Simulation summary

Q: What does MACE-MPA-0 (machine-learned potential) give for the (110) surface of Hf2FeIn in P4/mmm (6.4 Å film)?
A: The specific surface energy is 1.40 J/m^2.

Task: estimate the DFT-r2SCAN result for a (201̄)-oriented surface of strontium calcium iron arsenide (SrCa₂Fe₆As₆) in C2/m, no. 12.
Answer: specific surface energy 0.63 J/m^2

Q: What does DFT-r2SCAN give for a (213̄1)-oriented surface of barium magnesium fluoride (Ba₆MgF₁₄) in R3̄, no. 148?
A: The specific surface energy is 0.30 J/m^2.

Q: What does DFT-PBEsol give for the (010) surface of MnFe2B in Pnma?
A: The specific surface energy is 3.30 J/m^2.

Q: What does r2SCAN+rVV10 give for Cl6 H6 S2 Sn1(022̄1) surface in P321, no. 150 (remark: perhaps lowered by a distortion)?
A: The specific surface energy is 0.12 J/m^2.

Task: estimate the DFT-r2SCAN result for Al1 Mg2 N4 Sb1(112) surface in I4̄, no. 82 (remark: may be polar).
Answer: specific surface energy 2.39 J/m^2

Q: What does DFT-r2SCAN give for C1 Ca2 Fe2 Si2(100) surface in C2/m, no. 12 (half a layer of C termination above Ca)?
A: The specific surface energy is 1.55 J/m^2.

Task: estimate the DFT-r2SCAN result for a (001)-oriented surface of NiPt₆Al₂ intermetallic in Fmmm, no. 69.
Answer: specific surface energy 2.06 J/m^2

Task: estimate the DFT-r2SCAN result for a (221)-oriented surface of RhCuBe₂ intermetallic in P4/mmm, no. 123.
Answer: specific surface energy 2.36 J/m^2

Task: estimate the DFT-r2SCAN result for Al1 Cs2 I1 Te2(110) surface in I4̄m2, no. 119.
Answer: specific surface energy 0.19 J/m^2

Task: estimate the DFT-r2SCAN result for a (0001)-oriented surface of yttrium iridium oxide (Y₃IrO₆) in R3̄, no. 148.
Answer: specific surface energy 1.28 J/m^2

Q: What does DFT-r2SCAN give for a (111)-oriented surface of cobalt iron nitride (CoFe₃N₄) in P4̄3m, no. 215?
A: The specific surface energy is 1.38 J/m^2.

Task: estimate the DFT-r2SCAN result for HgMo₆S₈ Chevrel phase(011̄2) surface (S termination above S and Mo).
Answer: specific surface energy 0.49 J/m^2

Q: What does DFT-r2SCAN give for a (311)-oriented surface of MgAuZn₂ intermetallic in F4̄3m, no. 216 (remark: perhaps lowered by a distortion)?
A: The specific surface energy is 0.72 J/m^2.

Q: What does DFT-r2SCAN give for Al2 Cu1 N4 P1(011) surface in Pnma, no. 62?
A: The specific surface energy is 1.89 J/m^2.

Q: What does DFT-r2SCAN give for a (011̄3)-oriented surface of zinc beryllium selenide (ZnBe₂Se₃) in P3m1, no. 156?
A: The specific surface energy is 0.55 J/m^2.

Q: What does r2SCAN+rVV10 give for a (213)-oriented surface of cadmium iodide (CdI₂) in I4̄2d, no. 122?
A: The specific surface energy is 0.26 J/m^2.

Q: What does SG4 give for Ac1 K1 Se1 Te1(112̄0) surface in R3m, no. 160 (4.6-Å-thick slab) (remark: doubtful: it includes the strain energy of another functional's geometry)?
A: The specific surface energy is 0.44 J/m^2.

Q: What does r2SCAN+U give for a (101)-oriented surface of manganese vanadium oxide (MnV₂O₄) in I4₁/a, no. 88 (half a layer of V termination above Mn)?
A: The specific surface energy is 1.62 J/m^2.

Task: estimate the DFT-r2SCAN result for a (101̄2)-oriented surface of scandium hafnium nitride (ScHf₃N) in P3m1, no. 156.
Answer: specific surface energy 1.83 J/m^2

Task: estimate the r2SCAN+rVV10 result for Au1 P1 S4(011̄) surface in P1̄, no. 2 (S termination above S and S).
Answer: specific surface energy 0.12 J/m^2

Task: estimate the DFT-r2SCAN result for Ge2 Lu2 O7(110) surface in C2/m, no. 12.
Answer: specific surface energy 1.06 J/m^2

Task: estimate the r2SCAN+rVV10 result for Ca2 Mg1 Pb2 Sn1 Te6(101̄) surface in C2/m, no. 12.
Answer: specific surface energy 0.39 J/m^2

Q: What does DFT-r2SCAN give for a (0001)-oriented surface of rubidium palladium selenide (RbPd₂Se₃) in P3̄m1, no. 164?
A: The specific surface energy is 0.13 J/m^2.